DFT results

| Crystal | Symmetry | Functional | Result | experiment |
|---|---|---|---|---|
| monoclinic Al3InS6 | Cm | HSE06 | volumetric mass density 2.499 g/cm3; ⟨d_NN⟩ 2.254 angstrom; cell parameter a 12.60 angstrom; unit-cell edge length b 6.771 angstrom; cell parameter along the c axis 7.017 angstrom; β (conventional cell) 120.5 ° | - |
| monoclinic Cu2Ta3NbO11 | Cc | r²SCAN+U | volumetric mass density 7.43 g/cm3; formation energy ΔE_cp relative to the most competing phases 24 meV per atom | - |
| orthorhombic InAlN2 | Pna21 | r²SCAN+rVV10 | volumetric mass density 5.57 g/cm3; formation energy ΔE_cp relative to the most competing phases 10 meV per atom; cohesive energy of the solid 4.90 eV per atom | - |
| ScCu4In | F-43m | r²SCAN | volumetric mass density 7.94 g/cm3; formation energy ΔE_cp relative to the most competing phases -63 meV per atom; Fermi-level density of states 0.07 per eV per atom | - |
| orthorhombic sodium metagallate | Pna21 | r²SCAN | volumetric mass density 3.95 g/cm3; formation energy ΔE_cp relative to the most competing phases -118 meV per atom; cohesive energy of the solid 4.46 eV per atom | density 3.91 g/cm³ (β-NaFeO2 type) |